Computed values

1. monoclinic InGaO3 (C2/m): SevenNet-l3i5 (machine-learned potential) unit cell volume (Z = 4) 257.2 Å³, volume per atom 12.86 Å³
2. B2 Mn1 Ta1 (Pnma): r²SCAN unit cell volume (16 atoms) 156.2 Å³